{"formula": "film of R-3c AlF3(0001) on P63/mmc MoS2(0001)", "xc": "r2SCAN+rVV10 with HSE06 band edges", "VBO (film relative to the substrate) [eV]": -8.82, "CBO (film relative to the substrate) [eV]": 0.481}
{"formula": "melt-quenched amorphous B0.64Si0.36O1.68", "xc": "r2SCAN with HSE06's shift", "remark": "a learned potential made the glass", "calculated optical gap E_opt from Tauc extrapolation [eV]": 8.09, "refractive index (633 nm)": 1.471}
{"formula": "amorphous Si41B34Na25 oxide", "xc": "r2SCAN+rVV10", "remark": "a learned potential made the glass", "optical dielectric constant": 2.22, "static dielectric constant": 5.51}
{"formula": "PtNiGe4", "sg": "P21212", "case": "2 + 2 superlattice", "xc": "SevenNet-0 (machine-learned potential)", "remark": "doubtful: it relaxed to a cell whose proportions differ from the given one's by over 8%", "polycrystalline shear modulus in the Voigt-Reuss-Hill approximation [GPa]": 17.79, "Hill-averaged Young's modulus [GPa]": 50.39, "Poisson's ratio from the Hill-averaged bulk and shear moduli": 0.416, "polycrystalline longitudinal elastic wave velocity vl [km/s]": 3.776, "polycrystalline shear wave velocity [km/s]": 1.432, "Debye temperature from elastic constants [K]": 186.8}
{"formula": "α-GaTe", "case": "Te vacancy, site 4i at 0.34 0 0.32, in the growth that favours it most", "xc": "r2SCAN+rVV10 with HSE06 band edges", "formation energy in the +2 charge state with the Fermi level at the valence band maximum [eV]": 1.95, "formation energy in the 0 charge state with the Fermi level at the valence band maximum [eV]": 1.84, "formation energy in the -1 charge state with the Fermi level at the valence band maximum [eV]": 2.61, "formation energy in the -2 charge state with the Fermi level at the valence band maximum [eV]": 3.64, "formation energy in the -3 charge state with the Fermi level at the valence band maximum [eV]": 5.51, "formation energy in the -4 charge state with the Fermi level at the valence band maximum [eV]": 7.36}
{"formula": "SnAu3Sr2", "sg": "Imm2", "xc": "DFT (r2SCAN)", "ΔEf [eV per atom]": -0.72}
{"formula": "Pt5HfAs", "sg": "P4/mmm", "xc": "DFT (r2SCAN)", "real permittivity ε′ at 633 nm": 13, "Im(ε) at 633 nm": 26}
{"formula": "Mg2BiO4", "sg": "Fd-3m", "xc": "DFT (r2SCAN)", "6s-projected electron count per Bi site in the occupied bands": 1.4, "EF-referenced center of mass of the occupied Bi 6s partial DOS [eV]": -9.10, "6p-projected electron count per Bi site in the occupied bands": 1.3, "EF-referenced center of mass of the occupied Bi 6p partial DOS [eV]": -4.79, "2p-projected electron count per O site in the occupied bands": 5.2, "EF-referenced center of mass of the occupied O 2p partial DOS [eV]": -3.31}
{"formula": "HgLi2SiS3Se", "sg": "Cc", "xc": "DFT (PBEsol)", "mean atomic volume [Å³/atom]": 21.4}
{"formula": "SrLa2Co3O9", "sg": "C2/c", "xc": "r2SCAN+U", "2p-projected electron count per O site in the occupied bands": 5.0, "EF-referenced center of mass of the occupied O 2p partial DOS [eV]": -3.07}
{"formula": "Na2Po", "sg": "Fm-3m", "xc": "r2SCAN shifted to the HSE06 gap with spin–orbit coupling", "n(0)": 2.27, "high-frequency dielectric constant": 5.16, "refractive index at a wavelength of 589 nm": 2.47, "direct-transition absorption onset at α = 1 × 10⁴ cm⁻¹ [eV]": 1.37, "calculated absorption onset relative to the band gap [eV]": 0.04, "direct-transition absorption onset at α = 10 × 10⁴ cm⁻¹ [eV]": 2.82}
{"formula": "Ta4GeC2Sb", "sg": "P-6m2", "xc": "DFT (r2SCAN)", "CIELAB lightness L*": 77, "a* coordinate in CIELAB color space": 3, "b* value": 3, "chroma (C*ab)": 4}
{"formula": "ZnSiAsP", "sg": "Cc", "xc": "DFT (r2SCAN)", "second-order elastic constant C46 [GPa]": -0.5}
{"formula": "C23H27BrO4", "sg": "P1", "xc": "r2SCAN+rVV10", "electron effective mass [m_e]": 8.50}
{"formula": "Si2B3O6N", "sg": "R32", "xc": "G₀W₀@r2SCAN", "calculated lowest direct energy gap at the G0W0 level including spin–orbit interaction [eV]": 8.60, "calculated Eg,dir − Eg (G0W0+SOC) [eV]": 0.55}
{"formula": "Hg3SeS2", "sg": "Cc", "case": "electrons as charge carriers", "xc": "r2SCAN with spin–orbit coupling", "remark": "The undoped crystal's own electrons and holes change the coefficient by 10 μV/K or more up to 10¹⁸ per cm³ at 300 K, up to 10¹⁹ at 600 K and up to 10¹⁹ at 900 K, and the second set's often at heavier doping and lower temperature too. Those values hang on the overlap, and on giving electrons and holes the same relaxation time. r2SCAN can close a real gap", "absolute Seebeck coefficient S(T = 900 K) at doping level N = 1e+18 cm⁻³ [uV/K]": -34, "absolute Seebeck coefficient S(T = 900 K) at doping level N = 1e+19 cm⁻³ [uV/K]": -55}